Simulation summary

compound	space group	method	result
LiCoWCl6	P2, #3	r²SCAN+U	volume of the conventional unit cell 419.8 Å³; number of atoms in the cell 18; volume per atom 23.32 Å³
CaSnO2	Pmmn, #59	r²SCAN+rVV10	conventional cell volume (Z = 2) 145.6 Å³
Zn2GeSe4	I-42m	r²SCAN	volume of the conventional unit cell (14 atoms) 343.3 Å³
Ba2ZrSi2O8	P4bm, #100	MACE-MPA-0 (machine-learned potential)	conventional cell volume 413.1 Å³; number of atoms in the cell 26